Q: What does PET-OMat-S (machine-learned potential) give for AgCd2SbSe4 [Cm]?
A: The unit-cell volume (16 atoms) is 478.0 Å³.

Q: What does DFT (r2SCAN) give for monoclinic GdIn₆GaSe₂₀ [P2₁]?
A: The cell volume is 1697 Å³ and the number of formula units Z is 2.

Task: estimate the DFT-PBEsol result for rhombohedral Ta₂V₃Cr [R3̄m].
Answer: cell volume V (hexagonal axes, Z = 3) 257.8 Å³ and volume per atom 14.32 Å³

Q: What does DFT (r2SCAN) give for Y5In2O [Pnma]?
A: The cell volume V is 815.0 Å³ and the number of atoms in the cell is 32.

Q: What does DFT (r2SCAN) give for trigonal Mg₂ZnP₂ [P3̄m1]?
A: The unit cell volume (Z = 2) is 183.4 Å³ and the volume per atom is 18.34 Å³.

Task: estimate the BEEF-vdW result for tetragonal Y₂AuIn [P4/mmm].
Answer: unit cell volume 101.7 Å³, number of atoms in the cell 4 and volume per atom 25.42 Å³

Task: estimate the rVV10 result for rhombohedral Ti₂Se₃ [R3̄m].
Answer: unit cell volume (hexagonal axes, 15 atoms) 318.1 Å³

Q: What does DFT-PBEsol give for orthorhombic Sn₆TeSe [Pmm2]?
A: The unit-cell volume is 442.4 Å³ and the number of atoms in the cell is 16.

Task: estimate the r²SCAN+rVV10 result for orthorhombic Hg₂ZnTe₃ [Imm2].
Answer: conventional cell volume (12 atoms) 387.8 Å³ and volume per atom 32.32 Å³

Q: What does DFT-PBE give for pyrite-type iridium ditelluride?
A: The unit-cell volume (12 atoms) is 279.8 Å³.

Task: estimate the DFT (r2SCAN) result for rhombohedral CdHg₂Zn₂Se₅ [R3m].
Answer: unit cell volume (hexagonal axes) 1599 Å³, number of formula units Z 6 and volume per atom 26.64 Å³

Q: What does PET-OMat-S (machine-learned potential) give for TiSiCSn [R3m]?
A: The unit cell volume (hexagonal axes) is 215.4 Å³ and the number of atoms in the cell is 12.

Task: estimate the SCAN+rVV10 result for monoclinic AlMo [C2/m].
Answer: unit-cell volume (Z = 6) 180.8 Å³

Q: What does DFT-PBEsol give for InAl5PAs5 [Pmm2]?
A: The volume of the conventional unit cell (12 atoms) is 279.5 Å³ and the volume per atom is 23.29 Å³.

Q: What does LAK give for cubic Ba₃MgO [Pm3̄m]?
A: The cell volume V is 181.6 Å³ and the number of atoms in the cell is 5.

Q: What does SevenNet-0+D3(BJ) (machine-learned potential) give for tetragonal CuAgI₂ [P4̄m2]?
A: The unit-cell volume is 119.9 Å³, the number of atoms in the cell is 4 and the volume per atom is 29.99 Å³.